1. TiNiCuAl (space group #187): SevenNet-l3i5 (machine-learned potential) cell volume (Z = 2) 110.2 Å³
2. sodium hexafluoroarsenate (space group #148): DFT (PBE) (remark: doubtful) unit-cell volume (hexagonal axes) 364.2 Å³, number of atoms in the cell 24
3. BaInAlO4 (space group #107): SevenNet-l3i5 (machine-learned potential) unit cell volume 191.6 Å³, number of formula units Z 2
4. alumina (space group #9): r2SCAN meta-GGA unit cell volume 252.8 Å³, number of formula units Z 4